- MgSmGe (I4/mmm): r2SCAN volume of the conventional unit cell 278.5 Å³, number of atoms in the cell 12, volume per atom 23.21 Å³
- V<sub>2</sub>La<sub>2</sub>O<sub>3</sub>Se<sub>2</sub> (I4/mmm): r2SCAN unit-cell volume (Z = 2) 309.4 Å³, volume per atom 17.19 Å³
- Rb (Im-3m): PBEsol volume of the conventional unit cell (2 atoms) 173.0 Å³
- CsCl-type AuLi (Pm-3m): PBE cell volume (2 atoms) 30.43 Å³
- Dion–Jacobson Nb<sub>3</sub>Ba<sub>2</sub>CsO<sub>10</sub>: r2SCAN unit cell volume 249.6 Å³, number of formula units Z 1
- ZnCdSSe (P3m1): PBEsol cell volume 93.96 Å³, number of formula units Z 1
- Ni<sub>5</sub>Mo<sub>2</sub>Ta<sub>12</sub> (F222): r2SCAN unit cell volume (76 atoms) 1205 Å³
- Pt<sub>3</sub>NbS<sub>8</sub> (P-3m1): rev-vdW-DF2 volume of the unit cell (12 atoms) 225.7 Å³
- CuMnSe2 (P3m1): PET-OMat-S (machine-learned potential) cell volume V 89.72 Å³, number of formula units Z 1, volume per atom 22.43 Å³
- VLiAs (P4/nmm): r2SCAN unit cell volume (Z = 2) 96.48 Å³
- CsCl-type LiMg: LDA unit-cell volume (Z = 1) 37.91 Å³
- Tl<sub>4</sub>CsF<sub>5</sub> (I-4): HSE06 unit cell volume (Z = 2) 586.0 Å³
- Cu<sub>3</sub>InO<sub>2</sub> (R-3m): PW91 unit cell volume (hexagonal axes, Z = 3) 297.5 Å³
- OsRh4 (C2/m): SevenNet-0 (machine-learned potential) conventional cell volume (10 atoms) 143.5 Å³
- HfTi5 (Immm): r2SCAN unit cell volume (12 atoms) 218.4 Å³
- Bi<sub>2</sub>Ca<sub>3</sub>Ba<sub>2</sub>O<sub>2</sub> (P-4m2): MS1 unit cell volume (Z = 1) 260.9 Å³
- Ba2SrSb2 (P-3m1): vdW-DF-cx cell volume 208.5 Å³, number of atoms in the cell 5, volume per atom 41.70 Å³
- SnZnY<sub>2</sub> (P2<sub>1</sub>/m): r²SCAN+rVV10 volume of the unit cell (8 atoms) 204.1 Å³
- BaLaP2O8 (P-3m1): MACE-MPA-0 (machine-learned potential) cell volume V 213.9 Å³, number of formula units Z 1
- cubic HfO<sub>2</sub> (Fm-3m): r2SCAN unit cell volume 127.4 Å³, number of atoms in the cell 12
- RuIr (Pmmn): MACE-MPA-0 (machine-learned potential) conventional cell volume (Z = 2) 56.88 Å³
- SnNiAs<sub>2</sub> (R3m): PET-OMat-S (machine-learned potential) unit cell volume (hexagonal axes, Z = 3) 280.8 Å³
- PtGdSi<sub>2</sub> (Immm): r2SCAN unit cell volume 583.0 Å³, number of formula units Z 8, volume per atom 18.22 Å³
- Tl<sub>2</sub>SeBr<sub>6</sub> (Fm-3m): r2SCAN unit-cell volume (36 atoms) 1136 Å³